Task: estimate the DFT (r2SCAN) result for Rb₂Ga₃ (I4/mmm, tetragonal).
Answer: Ga–Ga nearest-neighbor distance 2.55 Å, Rb–Rb nearest-neighbor distance 3.41 Å and shortest Rb–Ga bond length 3.59 Å

Task: estimate the r2SCAN+U result for Ca₂MnRhO₆ (C2/m, monoclinic).
Answer: V/N 11 A^3/atom

Task: estimate the DFT (r2SCAN) result for CaNi₅As₂ (Immm, orthorhombic).
Answer: elastic constant C11 190 GPa, elastic constant C12 84.5 GPa, elastic constant C13 102 GPa, elastic constant C22 277 GPa, elastic constant C23 83.9 GPa and elastic constant C33 224 GPa

Q: What does DFT-PBEsol give for In₂Ga₃NAs₄ (R3m, rhombohedral) ((0001) in-plane biaxial strain of +3%, no out-of-plane cell relaxation)?
A: The lowest zone-centre optic mode frequency (negative when imaginary) is 35.96 cm^-1.

Task: estimate the DFT (r2SCAN) result for Ta₃GaN (Cmcm, orthorhombic).
Answer: DOS at the Fermi level 0.38 per eV per atom

Q: What does r2SCAN+rVV10 give for InSnTe₃ (P3̄1m, trigonal)?
A: The hole effective mass in the ab plane is 1.6 mₑ and the hole effective mass along the c axis is 0.35 mₑ.

Q: What does rVV10 give for TiS (P-6m2)?
A: The density of states N(E) averaged over approximately EF ± 0.2 eV is 0.209 states/eV per atom and the mean Fermi speed is 2.090 10⁵ m/s.

Task: estimate the DFT (r2SCAN) result for C₃H₉ClSi (P2₁/m, monoclinic) (shear strain of +3.6% between the [001] and [010] directions) (remark: doubtful).
Answer: directionally averaged hole effective mass (harmonic mean) 2.194 mₑ

Q: What does r2SCAN+rVV10 with HSE06 band edges give for 1L-MoS₂ contacted by CoSi₂ (111) (remark: this method failed a lab check: a barrier's change between two contacts, against spectra)?
A: The electron Schottky barrier is 0.987 eV and the hole Schottky barrier is 1.09 eV.

Q: What does DFT (r2SCAN) give for MgNi₃As₂ (C2/m, monoclinic)?
A: The N_3d(EF) of Ni in states/(eV·Ni atom) is 0.75, the N_4s(EF) of As in states/(eV·As atom) is 0.046 and the N_4p(EF) of As in states/(eV·As atom) is 0.40.

Q: What does r2SCAN+rVV10 give for Ba₂HBr₂F (P4̄m2, tetragonal)?
A: The centroid of the Ba-projected phonon DOS is 95 cm^-1, the centroid of the H-projected phonon DOS is 814 cm^-1, the centroid of the Br-projected phonon DOS is 93 cm^-1 and the centroid of the F-projected phonon DOS is 224 cm^-1.

Task: estimate the hybrid DFT (HSE06) result for NaGd₂F₇ (R3̄m, rhombohedral).
Answer: computed lowest direct bandgap 8.90 eV